Computed values

When SmOs4B4 in P42/n is calculated with r2SCAN, the plasma frequency is 2.05 eV, the rms Fermi velocity is 1.62 ×10⁵ m/s, the resistivity times mean free path is 20.7 ×10⁻¹⁶ Ω m², the lowest plasma frequency is 2.00 eV, the highest plasma frequency is 2.08 eV and the resistivity times mean free path along best axis is 20.7 ×10⁻¹⁶ Ω m².
We ran r2SCAN on Mo$_2$Ni$_3$Si in P6$_3$/mmc, No. 194 and found that its plasma frequency is 2.07 eV, its rms Fermi velocity is 1.59 ×10⁵ m/s, its resistivity times mean free path is 20.2 ×10⁻¹⁶ Ω m², its lowest plasma frequency is 1.97 eV, its highest plasma frequency is 2.12 eV and its resistivity times mean free path along best axis is 19.3 ×10⁻¹⁶ Ω m².
When AuLaSi$_3$Y in Fmmm, No. 69 is calculated with r2SCAN, the plasma frequency is 2.51 eV, the rms Fermi velocity is 4.04 ×10⁵ m/s, the resistivity times mean free path is 34.4 ×10⁻¹⁶ Ω m², the lowest plasma frequency is 2.26 eV, the highest plasma frequency is 2.76 eV and the resistivity times mean free path along best axis is 28.9 ×10⁻¹⁶ Ω m².
When Bi$_2$SnZr$_6$ in P$\bar{6}$2m, No. 189 is calculated with r2SCAN, the plasma frequency is 1.62 eV, the rms Fermi velocity is 3.08 ×10⁵ m/s, the resistivity times mean free path is 59.8 ×10⁻¹⁶ Ω m², the lowest plasma frequency is 1.60 eV, the highest plasma frequency is 1.66 eV and the resistivity times mean free path along best axis is 55.9 ×10⁻¹⁶ Ω m².
We ran r2SCAN on PtRu$_2$Ti$_3$ in P4/mmm, No. 123 and found that its plasma frequency is 4.02 eV, its rms Fermi velocity is 3.41 ×10⁵ m/s, its resistivity times mean free path is 11.5 ×10⁻¹⁶ Ω m², its lowest plasma frequency is 2.81 eV, its highest plasma frequency is 4.51 eV and its resistivity times mean free path along best axis is 9.04 ×10⁻¹⁶ Ω m².
We ran r2SCAN on CaIn$_2$Pd$_2$ in P2$_1$/m, No. 11 and found that its plasma frequency is 4.78 eV, its rms Fermi velocity is 6.73 ×10⁵ m/s, its resistivity times mean free path is 15.0 ×10⁻¹⁶ Ω m², its lowest plasma frequency is 3.65 eV, its highest plasma frequency is 5.60 eV and its resistivity times mean free path along best axis is 10.9 ×10⁻¹⁶ Ω m².
We ran r2SCAN on SrMnAl4 in Pmma and found that its plasma frequency is 3.09 eV, its rms Fermi velocity is 4.46 ×10⁵ m/s, its resistivity times mean free path is 26.2 ×10⁻¹⁶ Ω m², its lowest plasma frequency is 2.86 eV, its highest plasma frequency is 3.23 eV and its resistivity times mean free path along best axis is 24.1 ×10⁻¹⁶ Ω m².
We ran r2SCAN on C$_3$Hf$_6$N$_2$O in C2/m, No. 12 and found that its plasma frequency is 5.06 eV, its rms Fermi velocity is 7.37 ×10⁵ m/s, its resistivity times mean free path is 14.8 ×10⁻¹⁶ Ω m², its lowest plasma frequency is 4.21 eV, its highest plasma frequency is 5.97 eV and its resistivity times mean free path along best axis is 11.2 ×10⁻¹⁶ Ω m².